mBJ predicts that rhombohedral InNaO₂ (R-3m) (+1% uniaxial strain along [0001]) has a calculated band gap of 4.25 eV. In experiments on unstrained InNaO2 (R-3m), the band gap is 3.9 eV (powder).